DFT (PBEsol) gives RuTi<sub>4</sub> [I4/m, #87] a D(E) averaged from about 0.2 eV below to about 0.2 eV above E<sub>F</sub> of 1.316 states/eV per atom, a modulus of rigidity (Hill average) of 65.74 GPa, a modulus of elasticity (Hill average) of 171.5 GPa, a C11 of 225.7 GPa, a C12 of 113.0 GPa and a C13 of 93.65 GPa.
DFT-LDA predicts that YFeB [P4/nmm] has a net spin moment of 0.00 μB per atom.